Computed values

Q: What does r2SCAN give for the Y-Mg-Ag compound YMg₄Ag in No. 189?
A: The ρλ product along the least favorable axis is 25.6 ×10⁻¹⁶ Ω m².

Q: What does r2SCAN give for Ir₃Se₂Te₄ in No. 12?
A: The ρλ product along the least favorable axis is 58.0 ×10⁻¹⁶ Ω m².